Calculated properties

## amorphous Si-Y-O-N (cation ratio Si:Y = 85:15, N/(N+O) = 0.63)
r2SCAN+rVV10 results
remark: a learned potential made the glass
density: 3.253 g/cm³
E-modulus: 171.013 GPa
average cation coordination number: 4.325
bond length averaged over all bonds: 1.852 angstrom
formation energy per atom (E_form): -1.855 eV per atom

## 71Ta2O5·29Bi2O3 glass
r2SCAN with HSE06's shift results
remark: a learned potential made the glass
calculated Tauc band gap: 4.15 eV
n at 633 nm: 2.229

## InRh2Nb2Sb [I-42d], (110) slab, d_slab = 4.3 Å
r²SCAN results
γ_surf: 1.81 J/m²

## LuAu2O4 [I41/a]
GGA-PBEsol results
enthalpy of formation: -1.36 eV per atom

## SnHfO3 [R-3], tin-119 Mössbauer spectra
r2SCAN+rVV10 results
Sn Mössbauer isomer shift with respect to CaSnO3 or SnO2: 3.01 mm/s
quadrupolar splitting for Sn: 1.58 mm/s
EFG V_zz (Sn): -19.0 ×10²¹ V/m²
quadrupole asymmetry parameter for tin: 0.00

## LaY2Sb2 [P4/mbm]
r2SCAN+rVV10 results
Y-projected spin moment magnitude from a calculation with spin-orbit coupling: 0.19 Bohr magnetons

## Zn5SeS4 [I-4m2], interstitial Se
HSE results
transition level ε(2+/1+) measured from the VBM: 0.52 eV
transition level ε(2+/1+) measured down from the CBM: 2.53 eV
transition level ε(1+/0) measured from the VBM: 0.75 eV
transition level ε(1+/0) measured down from the CBM: 2.29 eV

## ZnCu2GeS4 [Ama2], -1.5% isotropic strain within the (100) plane
PET-OMat-S (machine-learned potential) results
ΔE vs. the undeformed cell: 2.009 meV atom⁻¹
mean in-plane normal stress in the tension-positive convention: -1.111 GPa